First-principles data

According to LDA, Ga substituting for In in PtIn2 (Fm-3m) (1 in 16) (remark: doubtful: it includes the strain energy of another functional's geometry) has a ΔE_sub of 0.10 eV. At the r2SCAN level, a Mg substitutional on W in scheelite-type CaWO4 (1-in-8 replacement) shows a ΔE_sub of 9.08 eV. At the HSE06 level, a Cl substitutional on S (site 3 of 3) in MgLa3AlS7 (P63, no. 173) (1-in-14 replacement) (remark: doubtful: it includes the strain energy of another functional's geometry) shows a ΔE_sub of 1.12 eV. According to r2SCAN+SOC, a Sb substitutional on Sn in SrMg2SnSi (I4mm, no. 107) (1-in-5 replacement) has a ΔE_sub of -0.40 eV. At the PBEsol level, a Zn substitutional on Ti in tetragonal SrTiO3 (1-in-8 replacement) (remark: doubtful) shows a ΔE_sub of 8.78 eV. According to HSE06, Ba substituting for La (14-fold site) in LaRhSn2 (C2/m) (1 in 8) has a ΔE_sub of 0.97 eV. At the SevenNet-0 (machine-learned potential) level, Bi substituting for Ti in TiSi2 (P3212) (1 in 9) shows a ΔE_sub of 4.70 eV. According to HSE06, a S substitutional on As (site 2 of 2) in ordered Ta0.25Nb0.75As0.5P0.5 (C2, no. 5) (1-in-8 replacement) (remark: doubtful: it includes the strain energy of another functional's geometry) has a ΔE_sub of -0.64 eV. At the PET-OMat-S (machine-learned potential) level, Au substituting for Ni in Hf2ZrNi (P4/mmm) (1 in 8) shows a ΔE_sub of 0.00 eV. According to AM05, a Bi substitutional on Ta (site 1 of 2) in Ta2TiSiC4 (P3m1, no. 156) (1-in-8 replacement) (remark: doubtful: it includes the strain energy of another functional's geometry) has a ΔE_sub of 4.20 eV. At the LDA level, a Zr substitutional on Ta (site 1 of 2) in TiTa2NbC4 (P4mm, no. 99) (1-in-8 replacement) (remark: doubtful: it includes the strain energy of another functional's geometry) shows a ΔE_sub of -0.37 eV. At the r2SCAN level, Y substituting for Zr in Zr2PdAl3 (R-3m) (1 in 8) shows a ΔE_sub of 0.30 eV. According to SevenNet-l3i5 (machine-learned potential), a Co substitutional on Ir (4-fold site) in Mg2Ir5AlB2 (P4/mbm, no. 127) (1-in-20 replacement) has a ΔE_sub of 0.23 eV. According to rMS-RPBEl, an In substitutional on Zn in ordered Cd0.75Zn0.25Se (P-43m, no. 215) (1-in-4 replacement) (remark: doubtful: it includes the strain energy of another functional's geometry) has a ΔE_sub of 0.89 eV. According to LDA, a Sc substitutional on Mg (site 3 of 3) in Mg5P8 (C2/m, no. 12) (1-in-10 replacement) (remark: doubtful: it includes the strain energy of another functional's geometry) has a ΔE_sub of -1.29 eV. At the r2SCAN+SOC level, a Tl substitutional on Ga in ScZn2Ga2 (I4/mmm, no. 139) (1-in-10 replacement) (remark: doubtful: it includes the strain energy of another functional's geometry) shows a ΔE_sub of 1.20 eV. At the AM05 level, an Y substitutional on Ba in tetragonal perovskite BaTiO3 (1-in-8 replacement) (remark: doubtful: it includes the strain energy of another functional's geometry) shows a ΔE_sub of -0.41 eV. According to PBEsol, Y substituting for Ta in rock-salt TaC (Fm-3m) (1 in 16) (remark: doubtful) has a ΔE_sub of 0.91 eV. According to MACE-MPA-0 (machine-learned potential), an Al substitutional on Cu in Pt7Cu (Fm-3m, no. 225) (1-in-4 replacement) has a ΔE_sub of -2.25 eV. According to r2SCAN, a P substitutional on C (next to 6 Ti) in HfTi4C2N3 (R3m, no. 160) (1-in-8 replacement) has a ΔE_sub of 1.73 eV. According to LDA, a P substitutional on S in WSeS (P-6m2, no. 187) (1-in-8 replacement) (remark: doubtful: it includes the strain energy of another functional's geometry) has a ΔE_sub of 1.71 eV. At the r2SCAN level, a Pb substitutional on Sr in infinite-layer SrCuO2 (P4/mmm, no. 123) (1-in-8 replacement) shows a ΔE_sub of 4.36 eV. According to MACE-MPA-0 (machine-learned potential), a Cd substitutional on Al (9-fold site) in Ti6Rh7Al16 (Fm-3m, no. 225) (1-in-16 replacement) has a ΔE_sub of 1.89 eV. At the r2SCAN level, a Ba substitutional on Sr in Sr2TiAlO6 (Fm-3m, no. 225) (1-in-8 replacement) shows a ΔE_sub of 0.58 eV.